r²SCAN run on La2RhPd [Amm2, orthorhombic] finished: stiffness coefficient c44 = 16.8 GPa, stiffness coefficient c55 = 34.7 GPa, stiffness coefficient c66 = 20.6 GPa
r²SCAN run on NbAlB3 [Cmcm, orthorhombic] finished: stiffness coefficient c11 = 291 GPa, stiffness coefficient c12 = 197 GPa, stiffness coefficient c13 = 125 GPa, stiffness coefficient c22 = 473 GPa, stiffness coefficient c23 = 96.7 GPa, stiffness coefficient c33 = 525 GPa
r²SCAN run on CaNiAl9 [P63/mmc, hexagonal] finished: stiffness coefficient c11 = 116 GPa, stiffness coefficient c12 = 58.7 GPa, stiffness coefficient c13 = 49.4 GPa, stiffness coefficient c33 = 182 GPa, stiffness coefficient c44 = 47.2 GPa
r²SCAN run on LaNi [Cmcm, orthorhombic] finished: stiffness coefficient c11 = 85.1 GPa, stiffness coefficient c12 = 40.8 GPa, stiffness coefficient c13 = 44.1 GPa, stiffness coefficient c22 = 55.2 GPa, stiffness coefficient c23 = 54.6 GPa, stiffness coefficient c33 = 78.1 GPa
r²SCAN run on SrMnOSe [P21/m, monoclinic] finished: stiffness coefficient c46 = 1.5 GPa
r²SCAN run on LaRhPt [Imma, orthorhombic] finished: stiffness coefficient c44 = 63.8 GPa, stiffness coefficient c55 = 63.4 GPa, stiffness coefficient c66 = 39.2 GPa
r²SCAN run on Ca5GeSi2 [I4/mcm, tetragonal] finished: stiffness coefficient c11 = 87.4 GPa, stiffness coefficient c12 = 23.6 GPa, stiffness coefficient c13 = 26.0 GPa, stiffness coefficient c33 = 61.2 GPa, stiffness coefficient c44 = 30.0 GPa, stiffness coefficient c66 = 46.1 GPa
r²SCAN run on Fe2Sb [P4/nmm, tetragonal] finished: stiffness coefficient c11 = 157 GPa, stiffness coefficient c12 = 44.9 GPa, stiffness coefficient c13 = 68.3 GPa, stiffness coefficient c33 = 166 GPa, stiffness coefficient c44 = 39.8 GPa, stiffness coefficient c66 = 52.9 GPa